Simulation summary

crystal	symmetry	system	theory	remark	result
C10H22Br2N2	C2/c, no. 15	-	r²SCAN+rVV10	-	B0 13 GPa
Cd2ZnTe3	Cc, no. 9	As(Te)	a hydrogen-like model (on r²SCAN+rVV10's band mass)	a hydrogen-like estimate	acceptor level position above Ev 0.05 eV; deepest defect energy level (above the VBM or below the CBM, whichever is closer) 0.05 eV
Sr2CaCu3O6	P4/mmm, no. 123	-	r²SCAN+U	-	maximum local spin magnetic moment μ_spin within a sphere 0.45 μ_B
Y3Ir (100)	Pnma, no. 62	10.7 Å thick	r²SCAN+SOC	doubtful: it includes the strain energy of another functional's geometry	surface formation energy 1.3 J m-2
Sc2VAlO6	R3	-	HSEsol	doubtful	computed largest energy gap near the Fermi level 2.833 eV
Ba2ScSbO6	Fm-3m	W on Sb's site	DFT-HSE06	-	(+/0) level relative to the valence band maximum 3.62 eV; (+/0) level's depth below the conduction band minimum 1.72 eV; (0/−) level relative to the valence band maximum 4.12 eV; (0/−) level's depth below the conduction band minimum 1.22 eV; (−/2−) level relative to the valence band maximum 4.62 eV; (−/2−) level's depth below the conduction band minimum 0.73 eV
Ac2TiVO6	P21/c, no. 14	-	r²SCAN+U	-	occupation n_6d per Ac atom 1.1; occupied Ac 6d band centre relative to the VBM -5.46 eV; occupation n_5f per Ac atom 0.4; occupied Ac 5f band centre relative to the VBM -4.90 eV; occupation n_3d per Ti atom 1.9; occupied Ti 3d band centre relative to the VBM -5.65 eV
Rb3TmY2Se6	C2/m, no. 12	-	r²SCAN+rVV10	-	DOS effective mass md* of the conduction band 1.3 m_e; Nc at 300 K 3.9e+19 cm⁻³; gap to the next-higher conduction band 0.32 eV; valence-band hole effective mass 0.74 m_e; m*_DOS,h 1.4 m_e; NV (300 K) 4.3e+19 cm⁻³